## Au4K6BrCl in I4/mmm
HSE06 results
elastic constant C13: 7.68 GPa
elastic constant C33: 32.78 GPa
elastic constant C44: 6.34 GPa
Poisson's ratio (Hill average): 0.268
longitudinal speed of sound in a polycrystal: 2.311 km/s
transverse speed of sound in a polycrystal: 1.301 km/s